{"compound": "Zr₃CoIr₂Ga₂Al", "space_group": "Amm2", "method": "DFT (r2SCAN)", "E_above_hull [meV atom⁻¹]": 17, "E_coh per atom [eV atom⁻¹]": 5.85, "density of states at the Fermi energy [per eV per atom]": 0.47, "unrenormalized Sommerfeld coefficient γ0 [mJ/(mol K²)]": 9.90, "mass per unit volume [g/cc]": 9.80, "energy of formation including the spin-orbit interaction [eV atom⁻¹]": -0.814}
{"compound": "Y2Cr4Ge3C3", "space_group": "C2/c", "method": "DFT (r2SCAN)", "E_above_hull [meV atom⁻¹]": 28, "E_coh per atom [eV atom⁻¹]": 5.04, "density of states at the Fermi energy [per eV per atom]": 0.19, "unrenormalized Sommerfeld coefficient γ0 [mJ/(mol K²)]": 5.4, "mass per unit volume [g/cc]": 6.44}
{"compound": "ScAgGe", "space_group": "P-6m2", "method": "DFT (r2SCAN)", "E_above_hull [meV atom⁻¹]": 120, "E_coh per atom [eV atom⁻¹]": 4.07, "density of states at the Fermi energy [per eV per atom]": 0.15, "unrenormalized Sommerfeld coefficient γ0 [mJ/(mol K²)]": 1.08, "mass per unit volume [g/cc]": 6.66}
{"compound": "strontium cobalt boride Sr₂Co₅B₄", "space_group": "Fmmm", "method": "DFT (r2SCAN)", "E_above_hull [meV atom⁻¹]": 112, "E_coh per atom [eV atom⁻¹]": 4.87, "density of states at the Fermi energy [per eV per atom]": 0.45, "unrenormalized Sommerfeld coefficient γ0 [mJ/(mol K²)]": 11.7, "mass per unit volume [g/cc]": 6.48}
{"compound": "L12 Pd₃Pt", "method": "DFT (r2SCAN)", "E_above_hull [meV atom⁻¹]": 4, "E_coh per atom [eV atom⁻¹]": 4.52, "density of states at the Fermi energy [per eV per atom]": 1.35, "unrenormalized Sommerfeld coefficient γ0 [mJ/(mol K²)]": 12.72, "mass per unit volume [g/cc]": 14.22, "energy of formation including the spin-orbit interaction [eV atom⁻¹]": -0.028}
{"compound": "Y-Ag-Ga compound Y₃AgGa₂", "space_group": "P-3m1", "method": "DFT (r2SCAN)", "E_above_hull [meV atom⁻¹]": 58, "E_coh per atom [eV atom⁻¹]": 4.04, "density of states at the Fermi energy [per eV per atom]": 0.54, "unrenormalized Sommerfeld coefficient γ0 [mJ/(mol K²)]": 7.68, "mass per unit volume [g/cc]": 6.12}
{"compound": "Ba6ZnIn2", "space_group": "P42/mnm", "method": "DFT (r2SCAN)", "E_above_hull [meV atom⁻¹]": 24, "E_coh per atom [eV atom⁻¹]": 2.38, "density of states at the Fermi energy [per eV per atom]": 0.56, "unrenormalized Sommerfeld coefficient γ0 [mJ/(mol K²)]": 11.97, "mass per unit volume [g/cc]": 4.71}
{"compound": "Co-Rh-Ga compound CoRh₂Ga₃", "space_group": "P4/mmm", "method": "DFT (r2SCAN)", "E_above_hull [meV atom⁻¹]": 2, "E_coh per atom [eV atom⁻¹]": 4.57, "density of states at the Fermi energy [per eV per atom]": 0.28, "unrenormalized Sommerfeld coefficient γ0 [mJ/(mol K²)]": 3.96, "mass per unit volume [g/cc]": 10.11}